Formula	Space group	Case	Theory	Result
LiSrAlF6	P-31c	-	r²SCAN	constant-volume heat capacity at 50 K 33.3 J/(mol K); constant-volume heat capacity at 100 K 80.1 J/(mol K); constant-volume heat capacity at 200 K 148.5 J/(mol K); constant-volume heat capacity at 298 K 181.8 J/(mol K); constant-volume heat capacity at 600 K 211.5 J/(mol K); constant-volume heat capacity at 1000 K 219.6 J/(mol K)
Ca3Pd2Zn2P4	P-3m1	-	r²SCAN	distance to the convex hull 14 meV/atom; cohesive energy E_c 3.80 eV per atom; electronic density of states at the Fermi level N(E_F) 0.27 per eV per atom; bare electronic specific heat coefficient γ 7.0 mJ/(mol K²); theoretical density 4.54 g/cm³
VInTe3	#11	-	PET-OMat, harmonic, at constant volume, on a structure that the potential relaxed and DFT didn't	lattice specific heat C_v at 298 K (harmonic phonons, ML potential) 120.5 J/(mol K)
Ge11Si18As3	#1	-	r²SCAN	distance to the convex hull 87 meV/atom; cohesive energy E_c 4.17 eV per atom; electronic density of states at the Fermi level N(E_F) 0.22 per eV per atom; bare electronic specific heat coefficient γ 16.3 mJ/(mol K²); theoretical density 3.71 g/cm³
La2Ni4Ga3Al	P-4m2	-	r²SCAN	distance to the convex hull 50 meV/atom; cohesive energy E_c 4.42 eV per atom; electronic density of states at the Fermi level N(E_F) 0.73 per eV per atom; bare electronic specific heat coefficient γ 17.1 mJ/(mol K²); theoretical density 7.16 g/cm³
NiPtTe3	R-3m	-	r2SCAN+rVV10	distance to the convex hull 37 meV/atom; cohesive energy E_c 4.01 eV per atom; electronic density of states at the Fermi level N(E_F) 0.37 per eV per atom; bare electronic specific heat coefficient γ 4.35 mJ/(mol K²); theoretical density 9.22 g/cm³; formation enthalpy with spin-orbit coupling -0.286 eV per atom
LaYPd4Sn2	R-3m	-	r²SCAN	distance to the convex hull 43 meV/atom; cohesive energy E_c 4.74 eV per atom; electronic density of states at the Fermi level N(E_F) 0.55 per eV per atom; bare electronic specific heat coefficient γ 10.40 mJ/(mol K²); theoretical density 8.81 g/cm³; formation enthalpy with spin-orbit coupling -0.859 eV per atom
Ti2Pt	I4/mmm	-	GGA-PBEsol	lowest zone-center optical phonon frequency (negative if imaginary) 147.8 cm^-1; orientation-averaged linear thermal expansion coefficient α_L(300 K) 9.369 ×10⁻⁶ K⁻¹; mode-averaged Grüneisen parameter at T = 300 K 1.964; constant-pressure heat capacity (Cp) at 300 K 71.82 J/(mol K); third-law entropy at 298.15 K 99.87 J/(mol K)
Sr6N2BiSb	#225	-	GGA-PBEsol	orientation-averaged linear thermal expansion coefficient α_L(300 K) 13.29 ×10⁻⁶ K⁻¹; mode-averaged Grüneisen parameter at T = 300 K 1.372; constant-pressure heat capacity (Cp) at 300 K 239.8 J/(mol K); third-law entropy at 298.15 K 397.0 J/(mol K)
SnIn5La6	#71	-	r²SCAN	distance to the convex hull 50 meV/atom; cohesive energy E_c 3.90 eV per atom; electronic density of states at the Fermi level N(E_F) 0.39 per eV per atom; bare electronic specific heat coefficient γ 11.2 mJ/(mol K²); theoretical density 6.83 g/cm³; formation enthalpy with spin-orbit coupling -0.671 eV per atom
Te2SO7	Pmn21	-	r2SCAN+rVV10	vib. entropy (50 K) 20 J/(mol K); vib. entropy (100 K) 61 J/(mol K); vib. entropy (200 K) 138 J/(mol K); vib. entropy (298 K) 200 J/(mol K); vib. entropy (600 K) 340 J/(mol K); vib. entropy (1000 K) 458 J/(mol K)
Ac3Au3Sb4	I-43d	-	r2SCAN, quasi-harmonic to first order, at constant pressure, with the electrons' part, if any	heat capacity at constant pressure at 300 K (r2SCAN) 252 J/(mol K)
CaRhSn5	P4/mmm	-	r²SCAN	distance to the convex hull 79 meV/atom; cohesive energy E_c 3.74 eV per atom; electronic density of states at the Fermi level N(E_F) 0.31 per eV per atom; bare electronic specific heat coefficient γ 5.18 mJ/(mol K²); theoretical density 7.19 g/cm³; formation enthalpy with spin-orbit coupling -0.329 eV per atom
SnCs	#218	-	r²SCAN	constant-volume heat capacity at 50 K 36.4 J/(mol K); constant-volume heat capacity at 100 K 45.0 J/(mol K); constant-volume heat capacity at 200 K 48.6 J/(mol K); constant-volume heat capacity at 298 K 49.2 J/(mol K); constant-volume heat capacity at 600 K 49.8 J/(mol K); constant-volume heat capacity at 1000 K 49.8 J/(mol K)
MnB4 (manganese tetraboride)	-	(010)-oriented film, approximately 11 Å thick	PBEsol+DMFT	Sommerfeld coefficient γ 9.220 mJ/(mol K²)
ZnTi3	#139	-	r²SCAN	distance to the convex hull 28 meV/atom; cohesive energy E_c 3.99 eV per atom; electronic density of states at the Fermi level N(E_F) 0.87 per eV per atom; bare electronic specific heat coefficient γ 8.20 mJ/(mol K²); theoretical density 5.36 g/cm³